First-principles data

A substitutional Se impurity at the As site (SeAs) in monoclinic SiAs (C2/m) (Wyckoff 4i, x = 0.04, y = 0, z = 0.32, growth conditions giving the defect its lowest formation energy) was studied in r2SCAN+rVV10 with HSE06 band edges, where its midgap formation energy equals 0.92 eV. Within r2SCAN with HSE06 band edges, O vacancy in RbHSO4 (Pc) (site 2a at 0.5 0.19 0.08, in the growth that favours it most) (remark: further charges may be stable) is found to have a midgap formation energy of 0.69 eV. The Si vacancy (VSi) in ordered Ge$_{0.1875}$Si$_{0.8125}$ (P1) (1a site (0.5, 0.56, 0.81), most favorable growth conditions for the defect) was studied in r2SCAN with HSE06 band edges (remark: further charges may be stable), where its midgap formation energy equals 3.45 eV. Within r2SCAN with HSE06 band edges, a Mg-on-Sn antisite defect (MgSn) in Mg$_2$SnSiP$_4$ (I$\bar{4}$) (in the growth limit that most favours this defect) (remark: further charges may be stable) is found to have a midgap formation energy of 1.69 eV. A Ca-on-Zr antisite defect (CaZr) in perovskite CaZrS$_3$ (Pnma) (in the growth limit that most favours this defect) was studied in r2SCAN with HSE06 band edges (remark: further charges may be stable), where its midgap formation energy equals 1.52 eV. Within r2SCAN with HSE06 band edges, a substitutional Cl impurity at the O site (ClO) in Sr$_2$ZrO$_4$ (Pbam) (4g site at (0.21, 0.05, 0), under growth conditions most favorable to the defect) (remark: further charges may be stable) is found to have a midgap formation energy of -0.24 eV. Within r2SCAN+rVV10 with HSE06 band edges, the Zn vacancy (VZn) in ZnTe (F$\bar{4}$3m) (in the growth limit that most favours this defect) (remark: further charges may be stable) is found to have a midgap formation energy of 0.22 eV. A substitutional O impurity at the F site (OF) in orthorhombic CaF$_2$ (4c site (0.48, 0.25, 0.84), most favorable growth conditions for this defect) was studied in r2SCAN with HSE06 band edges, where its midgap formation energy equals 0.72 eV. Within r2SCAN with HSE06 band edges, an interstitial Li atom (Li$_{\mathrm{i}}$) in orthorhombic Ca$_2$Si (in the growth limit that most favours this defect) is found to have a midgap formation energy of 0.74 eV. A substitutional C impurity at the As site (CAs) in CuAu-I-type GaSb$_{0.5}$As$_{0.5}$ (in the growth limit that most favours this defect) was studied in r2SCAN+rVV10 with HSE06 band edges, where its midgap formation energy equals 1.86 eV. Within r2SCAN+rVV10 with HSE06 band edges, Na vacancy in Na3Bi (P-3c1) (site 12g at 0.02 0.35 0.42, in the growth that favours it most) is found to have a midgap formation energy of 0.90 eV. The Sn vacancy (VSn) in stannite Cu$_2$BeSnS$_4$ (in the growth limit that most favours this defect) was studied in r2SCAN with HSE06 band edges (remark: further charges may be stable), where its midgap formation energy equals 3.55 eV. Within r2SCAN+rVV10 with HSE06 band edges, a substitutional F impurity at the O site (FO) in C$_7$H$_7$LiO$_4$ (P2$_1$/c) (Wyckoff 4e, x = 0.07, y = 0.14, z = 0.79, equilibrated with the competing phases the compound would decompose into) is found to have a midgap formation energy of 1.78 eV. A substitutional La impurity at the Sr site (LaSr) in beta-SrAl$_2$O$_4$ (P6$_3$) (2a site (0, 0, 0), most favorable growth conditions for the defect) was studied in r2SCAN with HSE06 band edges (remark: further charges may be stable), where its midgap formation energy equals -0.98 eV. A substitutional In impurity at the Cd site (InCd) in AgCuCdSiTe$_4$ (I$\bar{4}$) (in the growth limit that most favours this defect) was studied in r2SCAN+rVV10 with HSE06 band edges, where its midgap formation energy equals 0.69 eV. F vacancy in C32H28F6N8O4Zn (P-1) (site 2i at 0.5 1.0 0.66, in equilibrium with the phases into which the crystal would decompose) was studied in r2SCAN+rVV10 with HSE06 band edges, where its midgap formation energy equals 0.69 eV. Within r2SCAN+rVV10 with HSE06 band edges, a substitutional O impurity at the Cl site (OCl) in C$_{13}$H$_{11}$ClCuN$_3$ (Cmc2$_1$) (in equilibrium with the host's decomposition products) (remark: further charges may be stable) is found to have a midgap formation energy of 0.88 eV. Within r2SCAN with HSE06 band edges, the O vacancy (VO) in Lu$_3$ScO$_6$ (R$\bar{3}$) (Wyckoff site 18f, x = 0.03, y = 0.21, z = 0.4, optimal growth conditions for forming this defect) is found to have a midgap formation energy of -0.46 eV. Within r2SCAN with HSE06 band edges, the Al self-interstitial (Al$_{\mathrm{i}}$) in theta-Al$_2$O$_3$ (C2/m) (in the growth limit that most favours this defect) (remark: further charges may be stable) is found to have a midgap formation energy of 2.65 eV. Within r2SCAN with HSE06 band edges, a substitutional As impurity at the Ge site (AsGe) in orthorhombic Ru$_2$Ge$_3$ (position 8d, fractional coordinates 0.07, 0.22, 0.96, growth limit with the lowest E$_{form}$ for this defect) is found to have a midgap formation energy of 0.45 eV. Interstitial S in WMoS4 (P-3m1) (in the growth that favours it most) was studied in r2SCAN+rVV10 with HSE06 band edges (remark: further charges may be stable), where its midgap formation energy equals 2.65 eV. The P vacancy (VP) in LiTlHPO$_3$ (C2) (in equilibrium with the host's decomposition products) was studied in r2SCAN+rVV10 with HSE06 band edges, where its midgap formation energy equals 7.20 eV. Within r2SCAN with HSE06 band edges, the O vacancy (VO) in ordered Mg$_{0.5}$Hg$_{0.5}$O (R$\bar{3}$m) (in equilibrium with the host's decomposition products) (remark: further charges may be stable) is found to have a midgap formation energy of 1.58 eV. Within r2SCAN with HSE06 band edges, F on S's site in RuSbS (P21/c) (in the growth that favours it most) is found to have a midgap formation energy of 2.08 eV.